Formula, Symmetry, Case, Functional, Result
V-Zn-Al compound V6ZnAl5, "Immm, orthorhombic", -, r2SCAN meta-GGA, magnetization M 0.0 μ_B/atom
Mg-Au-Ga compound Mg2AuGa, "P21/m, monoclinic", -, r2SCAN meta-GGA, bulk resistivity times mean free path along the axis where the product is largest 17.6 ×10⁻¹⁶ Ω m²
ilmenite-type magnesium titanate, -, "point defect As_O, sublattice concentration 1/24", r2SCAN meta-GGA, theoretical electronic gap between occupied and empty levels 1.149 eV
SrCu6P2, P4/mmm, -, r2SCAN meta-GGA, imaginary dielectric function ε_2 (interband only) at 3 eV 8.1; imaginary dielectric function ε_2 (interband only) at 5 eV 6.1
barium cerium nitride BaCeN2, "P63/mmc, hexagonal", "(11-20) surface, 9.1 Å thick layer", DFT (PBEsol), surface energy 0.9 J m⁻²
potassium protactinium uranium oxide K3PaU2O9, "P-3m1, trigonal", -, r2SCAN meta-GGA, magnitude of m_s(U) with SOC 0.85 μ_B
C10H8ClN3O2, "P-1, triclinic", -, r2SCAN+rVV10, electron occupation of the 2p subshell per carbon atom 2.6; barycentre of the filled part of the C 2p band referenced to the valence band edge E_v -5.14 eV; electron occupation of the 1s subshell per hydrogen atom 0.6; barycentre of the filled part of the H 1s band referenced to the valence band edge E_v -5.62 eV; electron occupation of the 2p subshell per oxygen atom 4.4; barycentre of the filled part of the O 2p band referenced to the valence band edge E_v -4.40 eV
GaGeAsSe, "P3m1, trigonal", -, r2SCAN+rVV10, Ge NQCC (absolute value) 22.1 MHz; highest Ge NQR frequency 3.68 MHz; principal component of the electric field gradient at the arsenic site -11.0 ×10²¹ V/m²; EFG asymmetry (As) 0.00; As NQCC (absolute value) 82.7 MHz; highest As NQR frequency 41.3 MHz
CuZnP2O7, "C2/c, monoclinic", -, DFT (PBEsol), atomic volume 11 Å3/atom
AgMgGaSe3, Cm, -, r2SCAN+rVV10, effective mass of electrons 0.16 m₀
Sc2PSe, "R-3m, rhombohedral", -, r2SCAN meta-GGA, imaginary dielectric function ε_2 (interband only) at 3 eV 8.1; imaginary dielectric function ε_2 (interband only) at 5 eV 9.9
Sr8Sb5Te, "I-4, tetragonal", -, r2SCAN+rVV10, atomic volume 35 Å3/atom